Calculated properties

[r2SCAN, quasi-harmonic to first order] Y₃Ni₄Ga₄ (I4̄3m, cubic): mean linear thermal expansion at 300 K by r2SCAN = 11.25 10⁻⁶/K, mean linear thermal expansion from 300 to 1000 K by r2SCAN = 11.8 10⁻⁶/K, mean Grüneisen parameter at 300 K by r2SCAN = 1.61, thermal pressure coefficient at 300 K by r2SCAN = 3.64 MPa/K